Simulation summary

Task: estimate the r2SCAN result for La₂BiO₅ [No. 5].
Answer: cell volume V (32 atoms) 541.4 Å³

Q: What does PBEsol give for FeCo₄In₅ [No. 123]?
A: The volume of the unit cell (10 atoms) is 147.5 Å³ and the volume per atom is 14.75 Å³.

Q: What does r2SCAN+rVV10 give for Mn₂NiAl [No. 99]?
A: The unit-cell volume (Z = 2) is 103.4 Å³ and the volume per atom is 12.93 Å³.

Task: estimate the r2SCAN+rVV10 result for Y₂Ni₂IBr [No. 156].
Answer: unit-cell volume 150.1 Å³, number of formula units Z 1 and volume per atom 25.02 Å³

Q: What does r2SCAN+rVV10 give for Hf₃ZnO [No. 63]?
A: The conventional cell volume is 320.2 Å³ and the number of formula units Z is 4.

Task: estimate the r2SCAN result for LiZn₂BO₄ [No. 26].
Answer: volume of the unit cell (Z = 4) 303.4 Å³

Task: estimate the LDA result for CdI2-type MgCl₂.
Answer: volume of the unit cell 62.24 Å³ and number of atoms in the cell 3

Q: What does OFR2 give for Ta7Pd [Pm-3]?
A: The unit cell volume is 140.5 Å³, the number of atoms in the cell is 8 and the volume per atom is 17.57 Å³.

Q: What does PET-OMat-S (machine-learned potential) give for TaVPd [No. 99]?
A: The cell volume V (6 atoms) is 94.07 Å³.

Task: estimate the PET-MAD-S 1.6 (machine-learned potential) result for ScPd6Pb2 [P-62m].
Answer: volume of the unit cell (9 atoms) 160.2 Å³

Task: estimate the r2SCAN+rVV10 result for RhSnTe [No. 14].
Answer: unit-cell volume 267.7 Å³, number of atoms in the cell 12 and volume per atom 22.31 Å³

Task: estimate the r2SCAN result for C54-TiSi₂.
Answer: cell volume V 335.3 Å³ and number of formula units Z 8